Simulation summary

r2SCAN predicts that the calcium zirconium oxide Ca13Zr6O18 in R-3, #148 has a volume of the unit cell (hexagonal axes, Z = 3) of 1494 Å³.

optPBE-vdW gives Na2HgGeS4 in I-42m, #121 a volume of the unit cell of 415.7 Å³ and a number of atoms in the cell of 16.

r²SCAN+rVV10 gives the cesium calcium arsenide CsCaAs in P4/nmm, #129 a volume of the unit cell (6 atoms) of 217.6 Å³.

HSE06 predicts that YAg4Zn2 in I4/mmm has a volume of the unit cell (Z = 2) of 259.9 Å³.